{"formula": "MnCo8", "sg": "I4/mmm", "xc": "r2SCAN+rVV10", "conventional cell volume (18 atoms) [Å³]": 197.8}
{"formula": "CsLi4BaSrLaAl12N16", "sg": "I-4", "xc": "DFT (r2SCAN)", "conventional cell volume (Z = 2) [Å³]": 866.2, "volume per atom [Å³]": 12.03}
{"formula": "Sb (antimony)", "sg": "P4/mmm", "xc": "CHGNet 0.3.0 (machine-learned potential)", "conventional cell volume (1 atom) [Å³]": 30.24, "volume per atom [Å³]": 30.24}
{"formula": "MgSiO3", "sg": "Pna21", "xc": "DFT (r2SCAN)", "conventional cell volume (40 atoms) [Å³]": 420.4}